According to r2SCAN+U, yttrium chromate(V) (YCrO4) (space group I4122) has a net magnetic moment of 1.00 μB per formula unit.